First-principles data

Within DFT-PBE, InS [C2/m, no. 12] is found to have a crystal density of 4.01 g/cm^3, an E$_{hull}$ (compound itself excluded from the hull) of 35 meV atom⁻¹ and an energy of cohesion of 3.19 eV/atom. Measurements on InS (Pnnm) find a density of 5.18 g/cm³.
TiPdF$_{8}$ [C2, no. 5] was studied in DFT (r2SCAN), where its crystal density equals 4.05 g/cm^3, its E$_{hull}$ (compound itself excluded from the hull) equals 11 meV atom⁻¹ and its energy of cohesion equals 4.06 eV/atom.
VCrMo2N4 [P-3m1] (2 + 2 superlattice) was studied in DFT-PBE (remark: doubtful), where its crystal density equals 7.855 g/cm^3, its mean nearest-neighbour (NN) spacing equals 2.087 Å, its lattice parameter along the a axis equals 2.805 Å, its c lattice constant equals 21.77 Å, its avg. distance from Cr to its 6 NNs equals 2.047 Å and its avg. distance from V to its 6 NNs equals 2.072 Å.
Within DFT-PBEsol, B2 RhY (under uniaxial strain of -0.75% in the [001] direction) is found to have a crystal density of 8.239 g/cm^3, a mean nearest-neighbour (NN) spacing of 2.928 Å, a minimum first-shell distance around Y of 2.928 Å, a maximum distance from Y to its first-shell neighbors of 2.928 Å and a mean transverse strain ε$_{trans}$ of 0.363 %.